Simulation summary

- Al1 Pd3 (Pm-3m): PET-OMat-S (machine-learned potential) unit cell volume (Z = 1) 59.47 Å³
- Hg9 S11 Sr3 Te1 (C2): r2SCAN+rVV10 unit cell volume 1219 Å³, number of atoms in the cell 48
- Na1 Nb1 O3 (R3m): PBEsol unit cell volume (hexagonal axes, 15 atoms) 185.2 Å³, volume per atom 12.35 Å³
- rutile VO2 (P42/mnm): r2SCAN unit cell volume 58.58 Å³, number of formula units Z 2
- As4 Au3 La2 Pd1 (P-4m2): r2SCAN unit cell volume 213.3 Å³, number of formula units Z 1
- Cd1 Na2 Sn1 Te4 (I-4): r2SCAN+rVV10 unit cell volume 592.6 Å³, number of formula units Z 2, volume per atom 37.04 Å³
- Cu1 O7 Se2 V1 (P21/c): r2SCAN+U unit cell volume (Z = 4) 598.8 Å³, volume per atom 13.61 Å³
- Mg1 P2 Zn2 (P-3m1): PBEsol unit cell volume 84.89 Å³, number of atoms in the cell 5
- Hf1 O6 Pb1 Sn1 Sr1 (P4/mmm): MACE-MPA-0 (machine-learned potential) unit cell volume 281.5 Å³, number of atoms in the cell 20
- B1 Cr2 Hf4 N1 (P-3m1): MACE-MPA-0 (machine-learned potential) unit cell volume (8 atoms) 126.7 Å³
- Br12 Cs3 Pb4 Tl1 (Pm): AM05 unit cell volume 763.5 Å³, number of atoms in the cell 20
- D03 TbMg3: PBE unit cell volume (16 atoms) 393.6 Å³, volume per atom 24.60 Å³
- CrFe2ScN (P4/mmm): rev-vdW-DF2 unit cell volume 56.59 Å³, number of atoms in the cell 5, volume per atom 11.32 Å³
- 3R-Lu2CCl2: rev-vdW-DF2 unit cell volume (hexagonal axes, Z = 3) 301.7 Å³
- C3 Ti2 W2 (C2/m): r2SCAN unit cell volume 157.4 Å³, number of atoms in the cell 14, volume per atom 11.24 Å³
- As1 Hf3 P1 (Cmcm): HISS unit cell volume (20 atoms) 385.0 Å³
- Al1 B1 N2 (P3m1): SevenNet-l3i5 (machine-learned potential) unit cell volume (4 atoms) 33.39 Å³
- F6 Rb3 Tl1 (Fm-3m): r2SCAN unit cell volume 862.8 Å³, number of atoms in the cell 40
- La3Cu2 (Fmmm): HSE06 unit cell volume 558.4 Å³, number of formula units Z 4, volume per atom 27.92 Å³
- Al3 Cu7 Pd2 (Imm2): PET-OMat-S (machine-learned potential) unit cell volume (Z = 2) 311.4 Å³, volume per atom 12.98 Å³
- Bi2 W1 (I4/mcm): PBEsol unit cell volume 280.4 Å³, number of atoms in the cell 12
- Zn8In7BP8S8 (R3m): B3LYP unit cell volume (hexagonal axes, Z = 3) 2197 Å³
- Na2YBiO4 (P2/m): MACE-MPA-0 (machine-learned potential) unit cell volume (8 atoms) 120.0 Å³
- Ca6Hf13N19 (R-3): r2SCAN unit cell volume (hexagonal axes) 1402 Å³, number of formula units Z 3